Calculated properties

r²SCAN+rVV10 gives monoclinic HfTeSe₄ (C2/m) a layer thickness z_max − z_min from atomic coordinates of 3.19 Å, a strain ε of the layer when freed from the bulk of 0.0 %, an interlayer spacing in the crystal of 6.16 Å and a shortest interlayer contact of 3.65 Å. r²SCAN+U shifted to the HSE06 gap predicts that triclinic Mn₄CaSi₅O₁₅ (P-1) has a refractive index at 589 nm for light polarized at 32° to a of 1.71, a n(589 nm) at 24° from c of 1.72 and a real part of the refractive index at 589 nm with the electric field 52° off the b axis of 1.72. r²SCAN+rVV10 shifted to the HSE06 gap gives monoclinic HgAgTlS₂ (C2/m) a n(589 nm) at 16° from c of 3.08, a refractive index at 589 nm for light polarized at 26° to a of 3.49 and a RI at 589 nm (along b) of 3.63. HISS gives neutral interstitial Te (Teᵢ) in monoclinic Ge₇S₂SeTe₄ (Cm) (supercell of 42 atoms) a theoretical maximum bandgap in the neighbourhood of the Fermi energy of 0.408 eV and a theoretical gap between the highest occupied and lowest unoccupied levels of 0.000 eV. EAM (force field) predicts that orthorhombic Mo₃Ta (Immm) (shear strain of +3% between the [010] and [001] directions) has a lowest zone-center optical phonon frequency (negative if imaginary) of 136.4 cm^-1. DFT-r2SCAN gives orthorhombic Ga₃Sr₂Ge (Pmm2) a ħω_p of 3.10 eV, a root-mean-square Fermi velocity of 6.01 ×10⁵ m/s, a product of resistivity and mean free path of 31.5 ×10⁻¹⁶ Ω m², a lowest free-carrier plasma energy of 2.94 eV, a maximum plasma frequency of 3.32 eV and a ρλ product along the best axis of 27.0 ×10⁻¹⁶ Ω m². DFT-r2SCAN gives hexagonal PdLi (P-6m2) a root-mean-square displacement of lithium along the c axis at 298 K of 0.116 Å, a 298 K rms displacement ⟨u_⊥c²⟩^(1/2) of lithium atoms of 0.129 Å, a root-mean-square displacement of palladium along the c axis at 298 K of 0.095 Å and a 298 K rms displacement ⟨u_⊥c²⟩^(1/2) of palladium atoms of 0.082 Å. DFT-r2SCAN gives the 193Ir Mössbauer resonance in cubic AlIrFeV (F-43m) an Ir isomer shift relative to Ir metal of 1.26 mm/s.